Simulation summary

crystal; space group; functional; remark; result
PdV2O6 (palladium vanadium oxide); P4_2/mnm; r2SCAN+U; -; "cell volume 181.6 Å³; number of formula units Z 2"
ordered CdS0.5Te0.5; Cm; Stillinger-Weber (force field); -; volume of the unit cell (32 atoms) 932.0 Å³
murashkoite (FeP); -; r2SCAN; -; volume of the conventional unit cell (Z = 4) 90.64 Å³
Pd3Pb; R-3m; PBEsol; -; "cell volume (hexagonal axes) 197.5 Å³; number of atoms in the cell 12; volume per atom 16.46 Å³"
hcp Ag; P63/mmc; r2SCAN+rVV10; -; unit cell volume (2 atoms) 34.14 Å³
TaWSe3S; Pm; r2SCAN+D3(BJ); -; unit cell volume (Z = 1) 122.9 Å³
westerveldite (FeAs); -; PBE; -; "unit cell volume 108.3 Å³; number of atoms in the cell 8"
HgCl2 (mercury chloride); P4_2/mnm; r2SCAN; -; cell volume (6 atoms) 173.0 Å³
AgScSnSe2S2; Imma; r2SCAN+rVV10; -; unit-cell volume (Z = 4) 657.4 Å³
LiPt2AlO6; R3; r2SCAN; -; cell volume (hexagonal axes, Z = 3) 300.9 Å³
rocksalt HfN; Fm-3m; revTPSS; -; volume of the conventional unit cell (Z = 4) 92.48 Å³
CdHgTe2; Pmc21; PET-OMat-S (machine-learned potential); -; unit cell volume (8 atoms) 293.4 Å³
SrPtMg2Si (strontium platinum magnesium silicide); I4mm; optB88-vdW; -; "unit cell volume 221.6 Å³; number of formula units Z 2"
SrBa2Br5Cl; Cm; r2SCAN; -; "unit cell volume 647.9 Å³; number of formula units Z 2"
CsCaBr3 (cesium calcium bromide); P6_3/mmc; PBE; -; "unit cell volume 402.1 Å³; number of atoms in the cell 10"
LaNiIn4 intermetallic; Cmcm; r2SCAN; -; unit cell volume (24 atoms) 551.5 Å³
AlGeSe; C2/m; r2SCAN+rVV10; -; "volume of the unit cell 290.6 Å³; number of formula units Z 4; volume per atom 24.21 Å³"
PrPd3S4 (praseodymium palladium sulfide); Pm-3n; r2SCAN; -; unit cell volume (Z = 2) 308.0 Å³
BaCu2O2 (barium copper oxide); I4_1/amd; rigid-ion Morse (force field); doubtful: it relaxed to a cell whose proportions differ from the given one's by over 8%; "unit cell volume 320.9 Å³; number of formula units Z 4"
Ba2NCl; R-3m; PBEsol; -; "volume of the unit cell (hexagonal axes, Z = 3) 320.7 Å³; volume per atom 26.73 Å³"
NaFeF4; R-3; r2SCAN+U; -; "unit cell volume (hexagonal axes) 710.1 Å³; number of formula units Z 9"
TiIrAl4 intermetallic; Cmmm; r2SCAN+SOC; -; volume of the unit cell (Z = 2) 220.1 Å³
SrZrF6 (strontium zirconium fluoride); Fm-3m; PET-MAD-S 1.6 (machine-learned potential); -; cell volume (32 atoms) 696.4 Å³
o-HfO2; Pca2_1; PBEsol; -; "unit cell volume 132.2 Å³; number of atoms in the cell 12"